V4AlSn (I422)
functional: HSE06
unit cell volume: 187.4 Å³
number of formula units Z: 2

SrAu2Se2 (I4_1/amd)
functional: r2SCAN
unit cell volume: 539.2 Å³
number of formula units Z: 4

Ti2VC2Si (P-6m2)
functional: MS-B86bl
unit cell volume: 138.2 Å³
number of formula units Z: 2

silicon ditelluride (I-42d)
functional: r2SCAN+rVV10
unit cell volume (12 atoms): 397.8 Å³
volume per atom: 33.15 Å³

Hf2Mn3Ru (R-3m)
functional: LDA
remark: doubtful
unit cell volume (hexagonal axes, 18 atoms): 247.5 Å³

Li2InAlS4 (Pc)
functional: r2SCAN+rVV10
unit cell volume: 336.6 Å³
number of formula units Z: 2
volume per atom: 21.04 Å³

Ba2SrFeN3 (P2_1/m)
functional: r2SCAN
unit cell volume: 1501 Å³
number of formula units Z: 10

TiNbSi4 (F222)
functional: r2SCAN
unit cell volume (24 atoms): 342.9 Å³

tetragonal perovskite barium titanate
functional: PET-OMat-S (machine-learned potential)
unit cell volume: 67.59 Å³
number of formula units Z: 1
volume per atom: 13.52 Å³

Hf5Al2C3 (R-3m)
functional: r2SCAN
unit cell volume (hexagonal axes): 473.1 Å³
number of formula units Z: 3

NiRu (P4/mmm)
functional: LDA
unit cell volume: 23.27 Å³
number of formula units Z: 1

Sc2NiIr (P4/mmm)
functional: r2SCAN
unit cell volume (4 atoms): 64.52 Å³

KLaZr2O6 (Amm2)
functional: SevenNet-0 (machine-learned potential)
unit cell volume: 295.5 Å³
number of formula units Z: 2
volume per atom: 14.78 Å³

AuTiTe4 (P21/m)
functional: r2SCAN+D4
unit cell volume (Z = 2): 326.9 Å³

BaZnH2O2At2 (Cm)
functional: r2SCAN
unit cell volume (Z = 2): 385.6 Å³
volume per atom: 24.10 Å³

In3AsSb2 (I-4m2)
functional: PET-OMAD-S (machine-learned potential)
unit cell volume: 388.8 Å³
number of formula units Z: 2
volume per atom: 32.40 Å³